Simulation summary

Ag6CoF12 (P-1) by r2SCAN+U → magnetic moment per formula unit 1.00 μB